DFT results

Formula & Space group & System & Theory & Remark & Result \\
\hline
BrF₂IO₂Pb₄ & Cmm2 & - & DFT (PBEsol) & - & mean electronic relative permittivity 5.766; long-wavelength refractive index (mean over directions) 2.401 \\
Ir₃Mn & Pm3̄m & - & r2SCAN meta-GGA & - & states at the Fermi level per eV per atom of its element (Mn 3d) 0.59; states at the Fermi level per eV per atom of its element (Ir 5d) 0.97 \\
BiO₁₉Ta₇ & P6̄c2 & absolute temperature 300 K & r2SCAN meta-GGA & - & cubic forces at classical thermal displacements percent of harmonic 12 \\
Ca2AgF6 & P-1 & - & r2SCAN meta-GGA & - & vibrational free energy (50 K) 45 meV/atom; vibrational free energy (100 K) 43 meV/atom; vibrational free energy (200 K) 31 meV/atom; vibrational free energy (298 K) 9 meV/atom; vibrational free energy (600 K) -98 meV/atom; vibrational free energy (1000 K) -299 meV/atom \\
cubic cadmium telluride & - & substitutional erbium impurity at the cadmium site (Er_Cd), growth conditions giving the lowest defect formation energy & r2SCAN+rVV10 with HSE06 band edges & further charges may be stable & formation energy with Fermi level in mid gap 0.79 eV \\
Ag₂HgSiTe₄ & I4̄2m & - & SevenNet-l3i5 (machine-learned potential) & - & volume 32.7 Å³/atom \\
GeKSb & P3m1 & - & HSE12 & - & computed smallest direct gap 0.698 eV \\
(1 0 0)-oriented C₉H₁₁ClCuN₆ surface & Pmn2₁ & top layer H, then H, CN, 2 C, 2 H, N and CuC₃N₂H₃Cl & r2SCAN+rVV10 & - & computed gap at face 1.62 eV \\